Simulation summary

Calculations on Sn6NO (R-3) with r²SCAN yield a unit-cell volume (hexagonal axes, Z = 3) of 518.5 Å³ and a volume per atom of 21.60 Å³.

With r²SCAN, we obtain for rhombohedral MgZnO2 (R-3m, No. 166) a unit cell volume (hexagonal axes) of 114.1 Å³, a number of formula units Z of 3 and a volume per atom of 9.510 Å³.

With r²SCAN, we obtain for hexagonal PrAuSn (P6_3mc, No. 186) a unit cell volume (Z = 2) of 155.1 Å³.

With GGA-PBEsol, we obtain for tetragonal SrAsNO2 (P4/mmm, No. 123) a volume of the conventional unit cell (5 atoms) of 57.16 Å³ and a volume per atom of 11.43 Å³.

Calculations on tetragonal Nb4TaMo3 (P4/mmm, No. 123) with r²SCAN yield a volume of the unit cell of 136.0 Å³ and a number of atoms in the cell of 8.

Calculations on rhombohedral CdCl2 (R-3m, No. 166) with MACE-MPA-0+D3(BJ) (machine-learned potential) yield a volume of the conventional unit cell (hexagonal axes) of 222.7 Å³ and a number of atoms in the cell of 9.

Calculations on trigonal NaTa(BO3)2 (P-31c, No. 163) with r²SCAN yield a volume of the unit cell of 222.2 Å³ and a number of atoms in the cell of 20.

With r²SCAN, we obtain for tetragonal TiNb (P4/mmm, No. 123) a cell volume (2 atoms) of 34.98 Å³ and a volume per atom of 17.49 Å³.

Calculations on monoclinic Sn2Ge3 (C2/m, No. 12) with GFN1-xTB (tight binding) yield a unit cell volume of 542.8 Å³ and a number of formula units Z of 4.

Calculations on tetragonal Nb7S2 (I4/mmm, No. 139) with r2SCAN+D4 yield a conventional cell volume of 313.6 Å³ and a number of atoms in the cell of 18.

With SevenNet-0 (machine-learned potential), we obtain for tetragonal Ca2LuTaO6 (P4/mmm, No. 123) a unit cell volume (Z = 1) of 139.8 Å³ and a volume per atom of 13.98 Å³.

With r²SCAN, we obtain for tetragonal BaNaSeF (P4/nmm, No. 129) a unit cell volume (Z = 2) of 193.6 Å³ and a volume per atom of 24.20 Å³.

With r2SCAN+D3(BJ)-ATM, we obtain for trigonal Rb6OTe2 (P-3m1, No. 164) a unit cell volume (Z = 1) of 327.8 Å³.

With GGA-PBEsol, we obtain for trigonal PtCoNi (P3m1, No. 156) a unit-cell volume (6 atoms) of 74.09 Å³.

Calculations on triclinic RbHgBiBrCl5 (P1, No. 1) with r²SCAN yield a unit cell volume (9 atoms) of 316.2 Å³.

With r2SCAN+rVV10, we obtain for monoclinic Na2HfCl6 (P2_1/c, No. 14) a unit cell volume (18 atoms) of 435.2 Å³.

Calculations on LaNiBN (P4/nmm) with GGA-PBEsol yield a unit cell volume of 101.1 Å³ and a number of atoms in the cell of 8.

With r²SCAN, we obtain for trigonal Zr3Mn8Al (P3m1, No. 156) a unit-cell volume of 190.1 Å³ and a number of atoms in the cell of 12.

With MACE-MPA-0 (machine-learned potential), we obtain for AlAs a volume of the conventional unit cell (Z = 4) of 187.0 Å³.

With r2SCAN+D4, we obtain for orthorhombic SiTe (Fmmm, No. 69) a volume of the unit cell of 530.4 Å³, a number of formula units Z of 8 and a volume per atom of 33.15 Å³.

Calculations on HgZn6Ge7F42 (R-3) with r²SCAN yield a volume of the unit cell (hexagonal axes, Z = 3) of 2014 Å³.

Calculations on monoclinic ZrSn2Se6 (C2/m, No. 12) with rVV10 yield a unit cell volume (18 atoms) of 484.2 Å³.

With r²SCAN, we obtain for chalcopyrite AgFeSe2 (I-42d) a cell volume V of 384.2 Å³, a number of formula units Z of 4 and a volume per atom of 24.01 Å³.

With r2SCAN+rVV10, we obtain for trigonal Gd3CNF2 (P-3m1, No. 164) a cell volume of 219.4 Å³ and a number of atoms in the cell of 14.